First-principles data

According to r2SCAN+rVV10, Ge37Se63 glass (remark: a learned potential made the glass; this method failed its lab check; its conductivities tend to be low) has a harmonic (Allen-Feldman) thermal conductivity at 600 K of 0.170 W/m-K.
At the r2SCAN+rVV10 level, amorphous Sn56In24Si12W8 oxide (remark: a learned potential made the glass; this method failed its lab check; its conductivities tend to be low) shows a harmonic (Allen-Feldman) thermal conductivity at 100 K of 0.383 W/m-K, a harmonic (Allen-Feldman) thermal conductivity at 150 K of 0.500 W/m-K, a harmonic (Allen-Feldman) thermal conductivity at 200 K of 0.580 W/m-K, a harmonic (Allen-Feldman) thermal conductivity at 250 K of 0.634 W/m-K, a harmonic (Allen-Feldman) thermal conductivity at 400 K of 0.721 W/m-K and a harmonic (Allen-Feldman) thermal conductivity at 500 K of 0.747 W/m-K.
According to r2SCAN+rVV10, amorphous Zr70Pb30 oxide (remark: a learned potential made the glass; this method failed its lab check; its conductivities tend to be low) has a harmonic (Allen-Feldman) thermal conductivity at 600 K of 0.822 W/m-K.
According to r2SCAN+rVV10, amorphous Zr53Si47 oxide (remark: a learned potential made the glass; this method failed its lab check; its conductivities tend to be low) has a harmonic (Allen-Feldman) thermal conductivity at 600 K of 0.905 W/m-K.
According to r2SCAN+rVV10, amorphous Si63Zn37 oxide (remark: a learned potential made the glass; this method failed its lab check; its conductivities tend to be low) has a harmonic (Allen-Feldman) thermal conductivity at 600 K of 0.869 W/m-K.
According to r2SCAN+rVV10, Si0.4Al0.31Ti0.19B0.1O1.795 glass (remark: a learned potential made the glass; this method failed its lab check; its conductivities tend to be low) has a harmonic (Allen-Feldman) thermal conductivity at 100 K of 0.454 W/m-K, a harmonic (Allen-Feldman) thermal conductivity at 150 K of 0.644 W/m-K, a harmonic (Allen-Feldman) thermal conductivity at 200 K of 0.779 W/m-K, a harmonic (Allen-Feldman) thermal conductivity at 250 K of 0.877 W/m-K, a harmonic (Allen-Feldman) thermal conductivity at 400 K of 1.05 W/m-K and a harmonic (Allen-Feldman) thermal conductivity at 500 K of 1.11 W/m-K.
At the r2SCAN+rVV10 level, SiCaOxNy glass (Si:Ca = 57:43, O:N = 69:31) (remark: a learned potential made the glass; this method failed its lab check; its conductivities tend to be low) shows a harmonic (Allen-Feldman) thermal conductivity at 100 K of 0.456 W/m-K, a harmonic (Allen-Feldman) thermal conductivity at 150 K of 0.632 W/m-K, a harmonic (Allen-Feldman) thermal conductivity at 200 K of 0.747 W/m-K, a harmonic (Allen-Feldman) thermal conductivity at 250 K of 0.827 W/m-K, a harmonic (Allen-Feldman) thermal conductivity at 400 K of 0.961 W/m-K and a harmonic (Allen-Feldman) thermal conductivity at 500 K of 1.01 W/m-K.
At the r2SCAN+rVV10 level, Si0.79K0.21O1.685 glass (remark: a learned potential made the glass; this method failed its lab check; its conductivities tend to be low) shows a harmonic (Allen-Feldman) thermal conductivity at 600 K of 0.948 W/m-K.
At the r2SCAN+rVV10 level, Sb39Se40Te21 glass (remark: a learned potential made the glass; this method failed its lab check; its conductivities tend to be low) shows a harmonic (Allen-Feldman) thermal conductivity at 100 K of 0.158 W/m-K, a harmonic (Allen-Feldman) thermal conductivity at 150 K of 0.168 W/m-K, a harmonic (Allen-Feldman) thermal conductivity at 200 K of 0.172 W/m-K, a harmonic (Allen-Feldman) thermal conductivity at 250 K of 0.173 W/m-K, a harmonic (Allen-Feldman) thermal conductivity at 400 K of 0.175 W/m-K and a harmonic (Allen-Feldman) thermal conductivity at 500 K of 0.176 W/m-K.
According to r2SCAN+rVV10, Hf0.63Si0.27Ta0.1O2.05 glass (remark: a learned potential made the glass; this method failed its lab check; its conductivities tend to be low) has a harmonic (Allen-Feldman) thermal conductivity at 600 K of 0.783 W/m-K.
According to r2SCAN+rVV10, Ge26Se69Si5 glass (remark: a learned potential made the glass; this method failed its lab check; its conductivities tend to be low) has a harmonic (Allen-Feldman) thermal conductivity at 100 K of 0.124 W/m-K, a harmonic (Allen-Feldman) thermal conductivity at 150 K of 0.133 W/m-K, a harmonic (Allen-Feldman) thermal conductivity at 200 K of 0.137 W/m-K, a harmonic (Allen-Feldman) thermal conductivity at 250 K of 0.139 W/m-K, a harmonic (Allen-Feldman) thermal conductivity at 400 K of 0.142 W/m-K and a harmonic (Allen-Feldman) thermal conductivity at 500 K of 0.143 W/m-K.
According to r2SCAN+rVV10, amorphous Si91O9 at 2.335 g/cm³ (remark: a learned potential made the glass; this method failed its lab check; its conductivities tend to be low) has a harmonic (Allen-Feldman) thermal conductivity at 100 K of 0.453 W/m-K, a harmonic (Allen-Feldman) thermal conductivity at 150 K of 0.596 W/m-K, a harmonic (Allen-Feldman) thermal conductivity at 200 K of 0.676 W/m-K, a harmonic (Allen-Feldman) thermal conductivity at 250 K of 0.723 W/m-K, a harmonic (Allen-Feldman) thermal conductivity at 400 K of 0.785 W/m-K and a harmonic (Allen-Feldman) thermal conductivity at 500 K of 0.801 W/m-K.
According to r2SCAN+rVV10, Si0.95Ca0.05O1.95 glass (remark: a learned potential made the glass; this method failed its lab check; its conductivities tend to be low) has a harmonic (Allen-Feldman) thermal conductivity at 600 K of 1.16 W/m-K.
According to r2SCAN+rVV10, amorphous Si73N27 at 2.443 g/cm³ (remark: a learned potential made the glass; this method failed its lab check; its conductivities tend to be low) has a harmonic (Allen-Feldman) thermal conductivity at 600 K of 0.899 W/m-K.
At the r2SCAN+rVV10 level, AlYOxNy glass (Al:Y = 54:46, O:N = 88:12) (remark: a learned potential made the glass; this method failed its lab check; its conductivities tend to be low) shows a harmonic (Allen-Feldman) thermal conductivity at 600 K of 1.11 W/m-K.
At the r2SCAN+rVV10 level, As5Ge26Se25Te44 glass (remark: a learned potential made the glass; this method failed its lab check; its conductivities tend to be low) shows a harmonic (Allen-Feldman) thermal conductivity at 600 K of 0.129 W/m-K.